First-principles data

## TaAg3 [P4/mmm]
r²SCAN results
conventional cell volume (Z = 1): 70.82 Å³

## AgIn [P3m1]
PBE results
conventional cell volume: 87.62 Å³
number of atoms in the cell: 4
volume per atom: 21.91 Å³

## TiTaPdAl3 [Amm2]
PBEsol results
conventional cell volume (Z = 2): 185.2 Å³

## LiMg2AlF8 [P-421m]
r²SCAN results
conventional cell volume: 248.4 Å³
number of atoms in the cell: 24

## MnIrSi [Pnma]
PBE results
conventional cell volume: 168.8 Å³
number of formula units Z: 4

## orthorhombic silver sulfate
LDA results
conventional cell volume (Z = 8): 717.4 Å³

## Ti3InN [Cmmm]
MACE-MPA-0 (machine-learned potential) results
conventional cell volume: 312.4 Å³
number of atoms in the cell: 20
volume per atom: 15.62 Å³

## tantalum pentachloride [C2/m]
r2SCANh results
conventional cell volume (Z = 12): 2073 Å³
volume per atom: 28.79 Å³